[DFT (LDA)] zircon lutetium orthovanadate: conventional cell volume (Z = 4) = 296.0 Å³, volume per atom = 12.33 Å³
[vdW-DF2] Ca3Cu2Zn2P4 (P-3m1): cell volume V = 224.3 Å³, number of formula units Z = 1
[PET-OMat-S (machine-learned potential)] W6CoPtNi4 (Amm2): volume of the conventional unit cell (24 atoms) = 329.9 Å³
[SevenNet-l3i5 (machine-learned potential)] hexagonal Y2Cu2GeSn (P-6m2): cell volume = 123.9 Å³, number of formula units Z = 1, volume per atom = 20.64 Å³
[r2SCAN+rVV10] triclinic C12H11N3O7 (P-1): cell volume V = 628.3 Å³, number of atoms in the cell = 66
[DFT (LDA)] hcp magnesium: cell volume (2 atoms) = 43.12 Å³
[PBE+D3(BJ)] Na3As-type sodium antimonide: conventional cell volume = 222.6 Å³, number of atoms in the cell = 8
[PET-OMAD-S (machine-learned potential)] tetragonal Ca3Ag2 (P4/mbm): unit cell volume (Z = 2) = 275.8 Å³
[DFT (r2SCAN)] monoclinic BaSr3Ga4In4 (Pm): unit cell volume = 328.1 Å³, number of formula units Z = 1, volume per atom = 27.34 Å³
[DFT (r2SCAN)] tetragonal NiAuIn4 (P4/mmm): conventional cell volume (6 atoms) = 128.8 Å³
[DFT (PBEsol)] tetragonal ZrTiPd2 (P4/mmm): unit cell volume = 66.30 Å³, number of formula units Z = 1
[rigid-ion Morse (force field)] rhombohedral NiGeO3 (R32): volume of the conventional unit cell (hexagonal axes) = 289.7 Å³, number of formula units Z = 6, volume per atom = 9.655 Å³
[DFT (r2SCAN)] ScCu3AuSn (R3m): cell volume V (hexagonal axes) = 288.1 Å³, number of atoms in the cell = 18
[DFT (LDA)] rhombohedral Sr2TeBr2 (R-3m): unit cell volume (hexagonal axes) = 516.6 Å³, number of atoms in the cell = 15
[r2SCAN+rVV10] tetragonal CuAlSiTe4 (I-4): unit cell volume = 399.0 Å³, number of formula units Z = 2
[r2SCAN+U] rhombohedral Rb2Mn2(TeO3)3 (R3m): cell volume V (hexagonal axes) = 841.0 Å³, number of formula units Z = 3
[DFT (r2SCAN)] LiOs2O6 (P42/mnm): unit cell volume (Z = 2) = 191.2 Å³
[DFT (LDA)] orthorhombic Sc4As3S (Cmmm): unit-cell volume (Z = 2) = 297.2 Å³, volume per atom = 18.58 Å³
[DFT (r2SCAN)] hexagonal PrAgGe (P63mc): unit-cell volume (6 atoms) = 139.3 Å³
[PET-OMAD-S (machine-learned potential)] trigonal In6AsP2Sb3 (P31m): unit cell volume = 363.4 Å³, number of atoms in the cell = 12
[PET-OMat-S (machine-learned potential)] orthorhombic Pb3GeS2Se2 (Cmmm): cell volume (Z = 2) = 428.2 Å³, volume per atom = 26.77 Å³
[DFT (r2SCAN)] IrAgS4 (P2/m): conventional cell volume = 113.2 Å³, number of atoms in the cell = 6
[DFT (PBE)] wurtzite SiGe: unit cell volume = 88.15 Å³, number of formula units Z = 2
[r2SCAN+U] tetragonal RbCrF3 (P4/mbm): unit-cell volume = 153.2 Å³, number of atoms in the cell = 10
[DFT (PBEsol)] hexagonal SrHgBi (P63mc): volume of the unit cell (Z = 2) = 183.8 Å³, volume per atom = 30.64 Å³
[r2SCAN+rVV10] monoclinic BaAl2SnS6 (C2/c): volume of the unit cell = 944.4 Å³, number of formula units Z = 4
[r2SCAN+rVV10] orthorhombic Rb2LiGaSb2 (Ibam): cell volume V = 763.0 Å³, number of formula units Z = 4
[DFT (r2SCAN)] tetragonal MnCoAl2 (I4/mmm): unit cell volume = 100.3 Å³, number of atoms in the cell = 8
[DFT (PBEsol)] rhombohedral V2RhC (R3m): unit cell volume (hexagonal axes) = 134.2 Å³, number of formula units Z = 3
[hybrid DFT (HSE06)] hexagonal LaAuGe (P-6m2): conventional cell volume (Z = 1) = 72.41 Å³
[r2SCAN-L] VAl2 (Cmmm): unit cell volume (12 atoms) = 171.4 Å³
[DFT (r2SCAN)] HgTa2O6 (R32): volume of the conventional unit cell (hexagonal axes) = 353.4 Å³, number of formula units Z = 3